CaC in C2/c | r²SCAN | logarithmic average phonon frequency ω_log in r2SCAN: 18.2 meV | r2SCAN product λ⟨ω²⟩ of EPC constant and mean square phonon frequency: 122 meV²